Rb2WSe4 (rubidium tetraselenotungstate) [Pnma, No. 62] by r2SCAN+rVV10 => unit cell volume (28 atoms) 922.9 Å³, volume per atom 32.96 Å³
InZr2S3 [P-3m1, No. 164] by DFT-PBE => unit cell volume (6 atoms) 132.9 Å³, volume per atom 22.15 Å³